Simulation summary

| Formula | Symmetry | Functional | Result |
|---|---|---|---|
| La₅GaSn₂ | I4/mcm | r²SCAN+rVV10 | unit cell volume (Z = 4) 1024 Å³ |
| HgZnSe₂ | P3m1 | hybrid DFT (HSE06) | unit cell volume 210.1 Å³; number of atoms in the cell 8 |
| NaNi2As2 | I4/mmm | DFT (r2SCAN) | unit cell volume (10 atoms) 160.5 Å³; volume per atom 16.05 Å³ |
| AuInSi2Te6 | C2/c | r²SCAN+rVV10 | unit cell volume 1292 Å³; number of atoms in the cell 40 |
| ZrSn₁₅O₃₂ | Fmmm | B3LYP | unit cell volume (Z = 4) 2381 Å³ |
| SrAl₂P₂ | P6₃/mmc | DFT (LDA) | unit cell volume (Z = 2) 217.3 Å³; volume per atom 21.73 Å³ |
| Ta2Al | I4/mcm | EAM (force field) | unit cell volume 214.6 Å³; number of formula units Z 4 |
| dhcp Al | - | DFT (LDA) | unit cell volume (4 atoms) 63.21 Å³ |
| BiNO2F6 | Cmmm | rVV10 | unit cell volume (20 atoms) 284.7 Å³; volume per atom 14.24 Å³ |
| Ti₂IrRh₅ | I4/mmm | DFT (r2SCAN) | unit cell volume 224.9 Å³; number of formula units Z 2 |
| CdAl₂GeAs₄ | I4̄2m | r²SCAN+rVV10 | unit cell volume (16 atoms) 379.4 Å³ |
| Ba₃GeAlSn₂ | Imm2 | r²SCAN+D3(BJ) | unit cell volume (Z = 2) 481.9 Å³ |
| Ag₂CdSiS₂Se₂ | P1 | MACE-MPA-0 (machine-learned potential) | unit cell volume (Z = 1) 198.4 Å³; volume per atom 24.80 Å³ |
| Sm2O2Te | I4/mmm | r²SCAN+rVV10 | unit cell volume 201.3 Å³; number of formula units Z 2; volume per atom 20.13 Å³ |
| K₂TaSbO₆ | P4/mmm | DFT-PBEsol | unit cell volume (10 atoms) 125.9 Å³ |
| Lu₂N | R3̄m | DFT-PBEsol | unit cell volume (hexagonal axes, Z = 3) 162.4 Å³ |